Computed values

Rb2CuVI6 (C2) | r²SCAN+U+rVV10 | spin splitting between the valence band edges: 0.08 eV | opposite-spin CBM relative to the overall CBM: 1.61 eV